First-principles data

Within r2SCAN+rVV10, Rb2Ge2S5 (C2/c, no. 15) (absolute temperature 300 K) is found to have a median mean free path of heat carriers of 13 nm, a median phonon group velocity (heat-carrying modes) of 1.4 km s⁻¹ and a median phonon scattering time for heat-carrying modes of 7.8 ps.
Within DFT-r2SCAN, double perovskite Sr2InSbO6 (absolute temperature 300 K) is found to have a median mean free path of heat carriers of 26 nm, a median phonon group velocity (heat-carrying modes) of 3.1 km s⁻¹ and a median phonon scattering time for heat-carrying modes of 8.5 ps.
Cs2TiGe3O9 (P63/m, no. 176) (absolute temperature 600 K) was studied in DFT-r2SCAN, where its median mean free path of heat carriers equals 9.0 nm, its median phonon group velocity (heat-carrying modes) equals 2.3 km s⁻¹ and its median phonon scattering time for heat-carrying modes equals 3.1 ps.
Within r2SCAN+rVV10, In2SnS (I-42d, no. 122) (absolute temperature 300 K) is found to have a median mean free path of heat carriers of 86 nm, a median phonon group velocity (heat-carrying modes) of 1.7 km s⁻¹ and a median phonon scattering time for heat-carrying modes of 57 ps.
ZnBeTe2 (Pmc21) (at 300 K) was studied in r2SCAN+rVV10, where its median mean free path of heat carriers equals 170 nm, its median phonon group velocity (heat-carrying modes) equals 2.1 km s⁻¹ and its median phonon scattering time for heat-carrying modes equals 67 ps.
Within DFT-r2SCAN, Sr2SnS3F2 (Pnma, no. 62) (absolute temperature 300 K) is found to have a median mean free path of heat carriers of 27 nm, a median phonon group velocity (heat-carrying modes) of 2.4 km s⁻¹ and a median phonon scattering time for heat-carrying modes of 8.8 ps.
Within DFT-r2SCAN, Nd2Ta2O7Cl2 (C2/m) (at 300 K) is found to have a median mean free path of heat carriers of 28 nm, a median phonon group velocity (heat-carrying modes) of 2.7 km s⁻¹ and a median phonon scattering time for heat-carrying modes of 9.7 ps.
Sr5Mn5O13 (P4/m, no. 83) (absolute temperature 600 K) was studied in r2SCAN+U, where its median mean free path of heat carriers equals 12 nm, its median phonon group velocity (heat-carrying modes) equals 3.5 km s⁻¹ and its median phonon scattering time for heat-carrying modes equals 3.6 ps.
Within DFT-r2SCAN, Sr2Sb2O5 (Pnma, no. 62) (absolute temperature 600 K) is found to have a median mean free path of heat carriers of 20 nm, a median phonon group velocity (heat-carrying modes) of 2.2 km s⁻¹ and a median phonon scattering time for heat-carrying modes of 7.4 ps.
spinel Dy2CdS4 (absolute temperature 300 K) was studied in r2SCAN+rVV10, where its median mean free path of heat carriers equals 130 nm, its median phonon group velocity (heat-carrying modes) equals 2.1 km s⁻¹ and its median phonon scattering time for heat-carrying modes equals 73 ps.
Within DFT-r2SCAN, Na3BiO4 (P2/c) (at 600 K) is found to have a median mean free path of heat carriers of 9.7 nm, a median phonon group velocity (heat-carrying modes) of 2.7 km s⁻¹ and a median phonon scattering time for heat-carrying modes of 3.5 ps.
Within DFT-r2SCAN, FeTh2S5 (C2/c, no. 15) (absolute temperature 600 K) is found to have a median mean free path of heat carriers of 15 nm, a median phonon group velocity (heat-carrying modes) of 2.2 km s⁻¹ and a median phonon scattering time for heat-carrying modes of 5.3 ps.
La2Hf2O5Te2 (I4/mmm, no. 139) (absolute temperature 300 K) was studied in r2SCAN+rVV10, where its median mean free path of heat carriers equals 45 nm, its median phonon group velocity (heat-carrying modes) equals 2.2 km s⁻¹ and its median phonon scattering time for heat-carrying modes equals 19 ps.
Within DFT-r2SCAN, LiUO2(BO3) (P21/c, no. 14) (absolute temperature 300 K) is found to have a median mean free path of heat carriers of 34 nm, a median phonon group velocity (heat-carrying modes) of 2.2 km s⁻¹ and a median phonon scattering time for heat-carrying modes of 11 ps.
Within r2SCAN+U, orthorhombic gadolinium orthoferrite (absolute temperature 600 K) is found to have a median mean free path of heat carriers of 22 nm, a median phonon group velocity (heat-carrying modes) of 2.9 km s⁻¹ and a median phonon scattering time for heat-carrying modes of 6.7 ps.
MgPtTeO6 (P-31c, no. 163) (absolute temperature 600 K) was studied in DFT-r2SCAN, where its median mean free path of heat carriers equals 23 nm, its median phonon group velocity (heat-carrying modes) equals 3.0 km s⁻¹ and its median phonon scattering time for heat-carrying modes equals 7.2 ps.